r²SCAN+U gives CoPO4 in Pca21 an effective density of states at the valence band edge at room temperature of 8.3e+20 cm^-3, an energy separation to the next valence band of the same spin of 0.00 eV and a splitting between the highest spin-up and highest spin-down valence states of 0.03 eV.